DFT results

Na2TaNbO6 [C2] | MACE-MPA-0+D3(BJ) (machine-learned potential) | conventional cell volume 272.5 Å³ | number of atoms in the cell 20 | volume per atom 13.63 Å³
Co2MnO5 [C2/c] | PBE | conventional cell volume (Z = 4) 291.2 Å³
cubic perovskite AgZnF3 | r2SCAN+rVV10 | conventional cell volume 62.30 Å³ | number of atoms in the cell 5 | volume per atom 12.46 Å³
MoAl5 [P6322, #182] | PET-MAD-S 1.6 (machine-learned potential) | conventional cell volume (12 atoms) 180.6 Å³